| compound | theory | remark | work of interfacial separation [J/m²] |
|---|---|---|---|
| Pnma SrRuO3(010) on Pm-3m SrTiO3(100) | r²SCAN+rVV10 | this method failed a lab check: work of separation | 3.17 |